Simulation summary

Crystal; Space group; Case; Theory; Remark; Result
Pd2Ni2TiZr2As4; Pm; holes; HSE06 with spin–orbit coupling; -; "S at carrier concentration 1e+18 cm⁻³ and T = 600 K 3 μV K⁻¹; S at carrier concentration 1e+19 cm⁻³ and T = 600 K 3 μV K⁻¹; S at carrier concentration 1e+20 cm⁻³ and T = 600 K 13 μV K⁻¹; S at carrier concentration 1e+21 cm⁻³ and T = 600 K 41 μV K⁻¹"
NaSH; P21/m; holes; HSE06 with spin–orbit coupling; -; "S at carrier concentration 1e+18 cm⁻³ and T = 600 K 773 μV K⁻¹; S at carrier concentration 1e+19 cm⁻³ and T = 600 K 575 μV K⁻¹; S at carrier concentration 1e+20 cm⁻³ and T = 600 K 378 μV K⁻¹; S at carrier concentration 1e+21 cm⁻³ and T = 600 K 190 μV K⁻¹"
MgSr4Si2N6; Fddd; holes; r2SCAN with spin–orbit coupling; -; "S at carrier concentration 1e+18 cm⁻³ and T = 600 K 740 μV K⁻¹; S at carrier concentration 1e+19 cm⁻³ and T = 600 K 542 μV K⁻¹; S at carrier concentration 1e+20 cm⁻³ and T = 600 K 343 μV K⁻¹; S at carrier concentration 1e+21 cm⁻³ and T = 600 K 150 μV K⁻¹"
MgSb4Te7; P-3m1; holes; r2SCAN with spin–orbit coupling; The undoped crystal's own electrons and holes change the coefficient by 10 μV/K or more up to 10¹⁸ per cm³ at 300 K, up to 10¹⁹ at 600 K and up to 10²⁰ at 900 K, and the second set's often at heavier doping and lower temperature too. Those values, of which some even have their sign reversed, hang on the gap, and on giving electrons and holes the same relaxation time. r2SCAN can close a real gap. HSE06 gives these bands a gap of 0.12 eV; S at carrier concentration 1e+20 cm⁻³ and T = 600 K 128 μV K⁻¹
Ag2La2O2TeSe; P4mm; holes; r2SCAN with spin–orbit coupling; -; "S at carrier concentration 1e+18 cm⁻³ and T = 600 K 556 μV K⁻¹; S at carrier concentration 1e+19 cm⁻³ and T = 600 K 361 μV K⁻¹; S at carrier concentration 1e+20 cm⁻³ and T = 600 K 191 μV K⁻¹; S at carrier concentration 1e+21 cm⁻³ and T = 600 K 91 μV K⁻¹"
ZnCdS2; I-42d; holes; r2SCAN with spin–orbit coupling; -; "S at carrier concentration 1e+18 cm⁻³ and T = 600 K 690 μV K⁻¹; S at carrier concentration 1e+19 cm⁻³ and T = 600 K 492 μV K⁻¹; S at carrier concentration 1e+20 cm⁻³ and T = 600 K 298 μV K⁻¹; S at carrier concentration 1e+21 cm⁻³ and T = 600 K 125 μV K⁻¹"
Sr2V2O7 (distrontium divanadate); C2/m; conduction-band electrons; r2SCAN with spin–orbit coupling; -; "S at carrier concentration 1e+18 cm⁻³ and T = 600 K -816 μV K⁻¹; S at carrier concentration 1e+19 cm⁻³ and T = 600 K -617 μV K⁻¹; S at carrier concentration 1e+20 cm⁻³ and T = 600 K -419 μV K⁻¹; S at carrier concentration 1e+21 cm⁻³ and T = 600 K -222 μV K⁻¹"
PtPd3S4; P42/m; holes; HSE06 with spin–orbit coupling; -; "S at carrier concentration 1e+18 cm⁻³ and T = 600 K 674 μV K⁻¹; S at carrier concentration 1e+19 cm⁻³ and T = 600 K 489 μV K⁻¹; S at carrier concentration 1e+20 cm⁻³ and T = 600 K 292 μV K⁻¹; S at carrier concentration 1e+21 cm⁻³ and T = 600 K 103 μV K⁻¹"
Ca5Mo2N7; P-1; electrons; HSE06 with spin–orbit coupling; -; "S at carrier concentration 1e+18 cm⁻³ and T = 600 K -720 μV K⁻¹; S at carrier concentration 1e+19 cm⁻³ and T = 600 K -522 μV K⁻¹; S at carrier concentration 1e+20 cm⁻³ and T = 600 K -324 μV K⁻¹; S at carrier concentration 1e+21 cm⁻³ and T = 600 K -133 μV K⁻¹"
Pb8ZnB6O18; R-3; holes; r2SCAN with spin–orbit coupling; -; "S at carrier concentration 1e+18 cm⁻³ and T = 600 K 742 μV K⁻¹; S at carrier concentration 1e+19 cm⁻³ and T = 600 K 543 μV K⁻¹; S at carrier concentration 1e+20 cm⁻³ and T = 600 K 346 μV K⁻¹; S at carrier concentration 1e+21 cm⁻³ and T = 600 K 153 μV K⁻¹"
MgAl2Si6O16; P1; electrons; r2SCAN with spin–orbit coupling; -; "S at carrier concentration 1e+18 cm⁻³ and T = 600 K -502 μV K⁻¹; S at carrier concentration 1e+19 cm⁻³ and T = 600 K -306 μV K⁻¹; S at carrier concentration 1e+20 cm⁻³ and T = 600 K -130 μV K⁻¹"
AlMg2BiO6; R3; holes; HSE06 with spin–orbit coupling; -; "S at carrier concentration 1e+18 cm⁻³ and T = 600 K 843 μV K⁻¹; S at carrier concentration 1e+19 cm⁻³ and T = 600 K 645 μV K⁻¹; S at carrier concentration 1e+20 cm⁻³ and T = 600 K 447 μV K⁻¹; S at carrier concentration 1e+21 cm⁻³ and T = 600 K 252 μV K⁻¹"
BaSiO3 (barium metasilicate); R-3m; conduction-band electrons; HSE06 with spin–orbit coupling; -; "S at carrier concentration 1e+18 cm⁻³ and T = 600 K -477 μV K⁻¹; S at carrier concentration 1e+19 cm⁻³ and T = 600 K -282 μV K⁻¹; S at carrier concentration 1e+20 cm⁻³ and T = 600 K -114 μV K⁻¹"
Sr5Mo2N7; P-1; holes; r2SCAN with spin–orbit coupling; "The undoped crystal's own electrons and holes change the coefficient by 10 μV/K or more up to 10¹⁸ per cm³ at 900 K, and the second set's often at heavier doping and lower temperature too. Those values hang on the gap, and on giving electrons and holes the same relaxation time. r2SCAN usually makes a gap too narrow. HSE06 gives these bands a gap of 2.09 eV; The holes are so heavy that they may hop rather than move in bands, which the calculation assumes"; "S at carrier concentration 1e+18 cm⁻³ and T = 600 K 696 μV K⁻¹; S at carrier concentration 1e+19 cm⁻³ and T = 600 K 497 μV K⁻¹; S at carrier concentration 1e+20 cm⁻³ and T = 600 K 298 μV K⁻¹; S at carrier concentration 1e+21 cm⁻³ and T = 600 K 80 μV K⁻¹"
Ru2Ge3; P-4c2; holes; r2SCAN with spin–orbit coupling; The undoped crystal's own electrons and holes change the coefficient by 10 μV/K or more up to 10¹⁸ per cm³ at 600 K and up to 10¹⁹ at 900 K, and the second set's often at heavier doping and lower temperature too. Those values hang on the gap, and on giving electrons and holes the same relaxation time. HSE06 gives these bands a gap of 0.78 eV; "S at carrier concentration 1e+18 cm⁻³ and T = 600 K 344 μV K⁻¹; S at carrier concentration 1e+19 cm⁻³ and T = 600 K 246 μV K⁻¹; S at carrier concentration 1e+20 cm⁻³ and T = 600 K 92 μV K⁻¹"
AlNaK2P2; Ibam; conduction-band electrons; HSE06 with spin–orbit coupling; -; "S at carrier concentration 1e+18 cm⁻³ and T = 600 K -529 μV K⁻¹; S at carrier concentration 1e+19 cm⁻³ and T = 600 K -339 μV K⁻¹; S at carrier concentration 1e+20 cm⁻³ and T = 600 K -179 μV K⁻¹; S at carrier concentration 1e+21 cm⁻³ and T = 600 K -65 μV K⁻¹"
Li3BO3; P21/c; electrons; r2SCAN with spin–orbit coupling; -; "S at carrier concentration 1e+18 cm⁻³ and T = 600 K -543 μV K⁻¹; S at carrier concentration 1e+19 cm⁻³ and T = 600 K -347 μV K⁻¹; S at carrier concentration 1e+20 cm⁻³ and T = 600 K -164 μV K⁻¹"
Al2Ag2GeO6; C2/m; holes; r2SCAN with spin–orbit coupling; -; "S at carrier concentration 1e+18 cm⁻³ and T = 600 K 732 μV K⁻¹; S at carrier concentration 1e+19 cm⁻³ and T = 600 K 533 μV K⁻¹; S at carrier concentration 1e+20 cm⁻³ and T = 600 K 335 μV K⁻¹; S at carrier concentration 1e+21 cm⁻³ and T = 600 K 141 μV K⁻¹"
C4H18Cl6Hg3N2O2S2; P-1; conduction-band electrons; r2SCAN with spin–orbit coupling; -; "S at carrier concentration 1e+18 cm⁻³ and T = 600 K -621 μV K⁻¹; S at carrier concentration 1e+19 cm⁻³ and T = 600 K -423 μV K⁻¹; S at carrier concentration 1e+20 cm⁻³ and T = 600 K -229 μV K⁻¹; S at carrier concentration 1e+21 cm⁻³ and T = 600 K -54 μV K⁻¹"
AlNb3P6O24; R3; holes; HSE06 with spin–orbit coupling; The holes are so heavy that they may hop rather than move in bands, which the calculation assumes; "S at carrier concentration 1e+18 cm⁻³ and T = 600 K 795 μV K⁻¹; S at carrier concentration 1e+19 cm⁻³ and T = 600 K 596 μV K⁻¹; S at carrier concentration 1e+20 cm⁻³ and T = 600 K 398 μV K⁻¹; S at carrier concentration 1e+21 cm⁻³ and T = 600 K 201 μV K⁻¹"
ZnNaAs; P4/nmm; conduction-band electrons; r2SCAN with spin–orbit coupling; The undoped crystal's own electrons and holes change the coefficient by 10 μV/K or more up to 10¹⁸ per cm³ at 900 K, and the second set's often at heavier doping and lower temperature too. Those values hang on the gap, and on giving electrons and holes the same relaxation time. r2SCAN usually makes a gap too narrow; "S at carrier concentration 1e+18 cm⁻³ and T = 600 K -503 μV K⁻¹; S at carrier concentration 1e+19 cm⁻³ and T = 600 K -307 μV K⁻¹; S at carrier concentration 1e+20 cm⁻³ and T = 600 K -127 μV K⁻¹"
CuSbF6 (cuprous hexafluoroantimonate); Fm-3m; holes; HSE06 with spin–orbit coupling; -; "S at carrier concentration 1e+18 cm⁻³ and T = 600 K -203 μV K⁻¹; S at carrier concentration 1e+19 cm⁻³ and T = 600 K 75 μV K⁻¹; S at carrier concentration 1e+20 cm⁻³ and T = 600 K 425 μV K⁻¹; S at carrier concentration 1e+21 cm⁻³ and T = 600 K 241 μV K⁻¹"
beta-indium(II) selenide; -; conduction-band electrons; r2SCAN with spin–orbit coupling; -; "S at carrier concentration 1e+18 cm⁻³ and T = 600 K -321 μV K⁻¹; S at carrier concentration 1e+19 cm⁻³ and T = 600 K -144 μV K⁻¹"
NbIrS4; Pmn21; holes; HSE06 with spin–orbit coupling; -; "S at carrier concentration 1e+18 cm⁻³ and T = 600 K 645 μV K⁻¹; S at carrier concentration 1e+19 cm⁻³ and T = 600 K 476 μV K⁻¹; S at carrier concentration 1e+20 cm⁻³ and T = 600 K 278 μV K⁻¹; S at carrier concentration 1e+21 cm⁻³ and T = 600 K 91 μV K⁻¹"
Hg3O2Cl2; P21/c; holes; HSE06 with spin–orbit coupling; -; "S at carrier concentration 1e+18 cm⁻³ and T = 600 K 760 μV K⁻¹; S at carrier concentration 1e+19 cm⁻³ and T = 600 K 562 μV K⁻¹; S at carrier concentration 1e+20 cm⁻³ and T = 600 K 365 μV K⁻¹; S at carrier concentration 1e+21 cm⁻³ and T = 600 K 176 μV K⁻¹"
anti-Ruddlesden–Popper Ba4As2O; I4/mmm; holes; r2SCAN with spin–orbit coupling; The undoped crystal's own electrons and holes change the coefficient by 10 μV/K or more up to 10¹⁸ per cm³ at 900 K, and the second set's often at heavier doping and lower temperature too. Those values hang on the gap, and on giving electrons and holes the same relaxation time. r2SCAN usually makes a gap too narrow. HSE06 gives these bands a gap of 1.13 eV; "S at carrier concentration 1e+18 cm⁻³ and T = 600 K 560 μV K⁻¹; S at carrier concentration 1e+19 cm⁻³ and T = 600 K 366 μV K⁻¹; S at carrier concentration 1e+20 cm⁻³ and T = 600 K 207 μV K⁻¹; S at carrier concentration 1e+21 cm⁻³ and T = 600 K 116 μV K⁻¹"
β-quartz beryllium difluoride; -; conduction-band electrons; HSE06 with spin–orbit coupling; -; "S at carrier concentration 1e+18 cm⁻³ and T = 600 K -531 μV K⁻¹; S at carrier concentration 1e+19 cm⁻³ and T = 600 K -335 μV K⁻¹; S at carrier concentration 1e+20 cm⁻³ and T = 600 K -152 μV K⁻¹"
Al2SbP; P-4m2; electrons; r2SCAN with spin–orbit coupling; The undoped crystal's own electrons and holes change the coefficient by 10 μV/K or more up to 10¹⁸ per cm³ at 900 K, and the second set's often at heavier doping and lower temperature too. Those values hang on the gap, and on giving electrons and holes the same relaxation time. r2SCAN usually makes a gap too narrow. HSE06 gives these bands a gap of 1.05 eV; "S at carrier concentration 1e+18 cm⁻³ and T = 600 K -480 μV K⁻¹; S at carrier concentration 1e+19 cm⁻³ and T = 600 K -287 μV K⁻¹; S at carrier concentration 1e+20 cm⁻³ and T = 600 K -122 μV K⁻¹"
Bi2ZnCaSr; Cmc21; conduction-band electrons; r2SCAN with spin–orbit coupling; The undoped crystal's own electrons and holes change the coefficient by 10 μV/K or more up to 10¹⁹ per cm³ at 300 K, up to 10²⁰ at 600 K and up to 10²⁰ at 900 K, and the second set's often at heavier doping and lower temperature too. Those values hang on the overlap, and on giving electrons and holes the same relaxation time. r2SCAN can close a real gap. HSE06 gives these bands no gap; "S at carrier concentration 1e+18 cm⁻³ and T = 600 K -18 μV K⁻¹; S at carrier concentration 1e+19 cm⁻³ and T = 600 K -28 μV K⁻¹; S at carrier concentration 1e+20 cm⁻³ and T = 600 K -80 μV K⁻¹; S at carrier concentration 1e+21 cm⁻³ and T = 600 K -36 μV K⁻¹"
Cu3PSe4 (copper selenophosphate); I-42m; holes; HSE06 with spin–orbit coupling; -; "S at carrier concentration 1e+18 cm⁻³ and T = 600 K 624 μV K⁻¹; S at carrier concentration 1e+19 cm⁻³ and T = 600 K 427 μV K⁻¹; S at carrier concentration 1e+20 cm⁻³ and T = 600 K 241 μV K⁻¹; S at carrier concentration 1e+21 cm⁻³ and T = 600 K 107 μV K⁻¹"
SnGa4S7; Pc; holes; r2SCAN with spin–orbit coupling; -; "S at carrier concentration 1e+18 cm⁻³ and T = 600 K 682 μV K⁻¹; S at carrier concentration 1e+19 cm⁻³ and T = 600 K 484 μV K⁻¹; S at carrier concentration 1e+20 cm⁻³ and T = 600 K 288 μV K⁻¹; S at carrier concentration 1e+21 cm⁻³ and T = 600 K 105 μV K⁻¹"
antifluorite lithia; -; conduction-band electrons; r2SCAN with spin–orbit coupling; -; "S at carrier concentration 1e+18 cm⁻³ and T = 600 K -598 μV K⁻¹; S at carrier concentration 1e+19 cm⁻³ and T = 600 K -400 μV K⁻¹; S at carrier concentration 1e+20 cm⁻³ and T = 600 K -210 μV K⁻¹; S at carrier concentration 1e+21 cm⁻³ and T = 600 K -68 μV K⁻¹"